Simulation summary

tin zirconium fluoride Sn2ZrF8 [C2/m, No. 12], under biaxial strain of -2.4% in the (001) plane / HSE06 / theoretical band gap 4.83 eV
Be4Pb2S3Se3 [P3m1, No. 156] / r2SCAN / ΔEf -0.73 eV atom⁻¹
barium ruthenium gallium boride BaRu2Ga2B [P4/mmm, No. 123] / r2SCAN / shear modulus μ 72.5 GPa / Young's modulus 172 GPa / Poisson ratio (ν) 0.18 / volumetric mass density 7.47 g/cc / bulk modulus (K) 76.2 GPa / universal elastic anisotropy index 1.0
CaPd5In2 intermetallic [I4/mmm, No. 139] / r2SCAN / energy width ΔE of the hyperbolic window 0.00 eV / mean ε2 over 800–2500 nm (interband only, no Drude term) 30
CaPtZn2 intermetallic [Cmcm, No. 63] / r2SCAN / reflectivity at 450 nm 54 % / reflectivity at 550 nm 65 % / reflectivity at 633 nm 68 % / reflectivity at 650 nm 68 %
NbMnCo2 intermetallic [Fm-3m, No. 225] / r2SCAN / plasma energy 3.89 eV / rms Fermi velocity ⟨v_F²⟩^(1/2) 3.88 ×10⁵ m/s / ρ0 × λ 13.8 ×10⁻¹⁶ Ω m² / transport spin polarisation 81 %
TiMo2Ga2 intermetallic [P4/mbm, No. 127] / r2SCAN / DOS at the Fermi level 0.37 per eV per atom
(NH4)2Co(H2P2O7)2·2H2O [P-1, No. 2] / HSE06 / largest magnitude of the magnetisation integrated over one Co-centred atomic sphere 2.65 μB
europium manganese iodide EuMnI4 [P2/m, No. 10] / r2SCAN+U+rVV10 / convex hull distance ΔE_hull 33 meV per atom / volumetric mass density 5.14 g/cc / energy of formation including the spin-orbit interaction -1.299 eV atom⁻¹
triclinic NbO3Rb(010) slab, outermost layer a half-occupied layer of Rb, subsurface O, from the bulk band edges / r2SCAN / surface electron affinity (EA) -0.07 eV
La4Mg intermetallic [I4/mmm, No. 139] / r2SCAN / L* (CIELAB colour) 84 / colour parameter a* -1 / CIELAB b* -2 / metric chroma C*ab 2
double perovskite CoNbO6Sr2 [Fm-3m, No. 225] / r2SCAN+U / magnetic moment 0.00 μB/atom
strontium magnesium oxide Sr3MgO [Pm-3m, No. 221] / SevenNet-0 (machine-learned potential) / ΔEf -1.13 eV atom⁻¹
ZrRu2Si2 [I4/mmm], (100) surface, 8.1 Å film / HSE06 / electronic DOS in a window of about ±0.2 eV centered on the Fermi energy 0.390 states/eV per atom
F2Li2Mg5N3O5Ti3 [P4mm, No. 99] / r2SCAN+rVV10 / ΔEf -2.74 eV atom⁻¹
Cd2MgS2Se [Imm2, No. 44] / r2SCAN / min. optical phonon freq. at Γ (imag. as negative) 53.28 1/cm / average lattice thermal conductivity at 300 K 7.984 W m-1 K-1 / Tr(κL)/3 at 300 K with zero isotopic mass variance 8.231 W m-1 K-1